DFT results

With r2SCAN+rVV10, we obtain for BaZnAl (Cmcm) a bare plasma frequency ω_pl of 3.76 eV, a v_F,rms of 5.78 ×10⁵ m/s, a λ × ρ_0 of 21.0 ×10⁻¹⁶ Ω m², a min. plasma freq. of 2.72 eV, an ω_p,max of 4.23 eV and a figure of merit ρλ along the optimal transport axis of 17.7 ×10⁻¹⁶ Ω m².

Calculations on interstitial B in LaB3O6 (C2/c) (in the growth that favours it most) with r2SCAN with HSE06 band edges (remark: further charges may be stable) yield an E_form at the VBM (q = +2) of -2.45 eV, an E_form at the VBM (q = +1) of -0.20 eV, an E_form at the VBM (q = 0) of 4.80 eV, an E_form at the VBM (q = -1) of 8.29 eV, an E_form at the VBM (q = -2) of 14.16 eV and an E_form at the VBM (q = -3) of 20.24 eV.

With r2SCAN, we obtain for Ba4GaN3O (Pbca) an E_hull of 50 meV atom⁻¹, a cohesive energy per atom of 4.24 eV per atom and a theoretical density of 5.87 g/cc.

Calculations on Ca2Mg5N2P3 (I4/mmm) with r2SCAN yield an imaginary part of the interband dielectric function at 3 eV of 2.4 and an imaginary part of the interband dielectric function at 5 eV of 8.7.

With r2SCAN, we obtain for Mg2PtSi (P6_3/mmc) a one-dimensional r.m.s. amplitude of vibration of magnesium atoms at 0 K of 0.057 Å, a one-dimensional r.m.s. amplitude of vibration of platinum atoms at 0 K of 0.031 Å and a one-dimensional r.m.s. amplitude of vibration of silicon atoms at 0 K of 0.052 Å.

Calculations on Sr (Im-3m) with BLYP (remark: doubtful: the pseudopotential, basis or grid may have caused an error) yield an energy relative to the face-centred cubic (fcc) structure of -49.58 meV atom⁻¹.

With r2SCAN, we obtain for FePd8Al2 (C2/m) a 3d-projected local density of states at the Fermi level per eV per iron atom of 1.06, a 4d-projected local density of states at the Fermi level per eV per palladium atom of 0.28 and a 3p-projected local density of states at the Fermi level per eV per aluminum atom of 0.32.

With BLYP, we obtain for rock-salt CsF (Fm-3m) an orientation-averaged shear modulus G of 9.26 GPa, an E (polycrystalline average) of 23.9 GPa, an isotropic Poisson's ratio of 0.290, a C11 of 33.4 GPa, a C12 of 11.8 GPa and a C13 of 11.8 GPa. As measured, it has a shear modulus of 9.61 GPa (NaCl structure, polycrystal, 298 K, Voigt-Reuss-Hill average of single-crystal constants, from single-crystal elastic constants), a Young's modulus of 25.41 GPa (NaCl structure, polycrystal, 298 K, Voigt-Reuss-Hill average of single-crystal constants, from single-crystal elastic constants), a Poisson's ratio of 0.323 (NaCl structure, polycrystal, 298 K, Voigt-Reuss-Hill average of single-crystal constants, from single-crystal elastic constants), a C11 of 44.06 GPa (NaCl structure, single crystal, 298 K, adiabatic, ultrasonic) and a C12 of 13.8 GPa (NaCl structure).

With PBEsol, we obtain for Al3Sc (R-3m) a phonon resistivity ρ_ph perpendicular to c at T = 300 K of 14.60 μΩ-cm, a 300 K lattice-scattering resistivity along c of 18.64 μΩ-cm, an EPC constant λ of 0.232 and an electron mean free path λ (300 K) of 12.64 nm.

With r2SCAN+rVV10, we obtain for Br3IPdRb2 (Amm2) an electron DOS effective mass of 1.2 mₑ, an electron effective density of states (Nc) at 300 K of 3.3e+19 cm^-3, an energy separation between the two lowest conduction bands of 3.93 eV, a hole effective mass of 2.9 mₑ, a density-of-states mass m_d* for holes of 5.7 mₑ and a hole effective density of states (Nv) at 300 K of 3.4e+20 cm^-3.

With HISS, we obtain for CCaLa2Sn (P4/mmm) a volume of 27.5 Å^3/atom.

With r2SCAN+rVV10, we obtain for Sb2Se (P2_1/m) a density of states at the Fermi level of 0.041 per eV per atom.

Calculations on CeCu2F8Rb (I422) with r2SCAN+U yield a volume of 15.2 Å^3/atom.

With r2SCAN + spin-orbit coupling, we obtain for MgSe7Y4 (Cm) (remark: The undoped crystal's own electrons and holes change the coefficient by 10 μV/K or more up to 10¹⁸ per cm³ at 900 K, and the second set's often at heavier doping and lower temperature too. Those values hang on the gap, and on giving electrons and holes the same relaxation time. r2SCAN usually makes a gap too narrow. HSE06 gives these bands a gap of 1.31 eV) a Seebeck coefficient α at 600 K without doping of -22 μV/K and a Seebeck coefficient α at 900 K without doping of -37 μV/K.

With r2SCAN + spin-orbit coupling, we obtain for layered LiCrO2 (R-3m) an orbital magnetic moment of chromium with spins along [0.18 0.37 1] of -0.024 μ_B and an orbital magnetic moment of chromium with spins along [0.50 1 −0.01] of -0.022 μ_B.

With PBE0, we obtain for MgO (Fm-3m) a low-frequency dielectric constant of 10.0. In experiments on it, the static permittivity is 9.8 (at 10 GHz).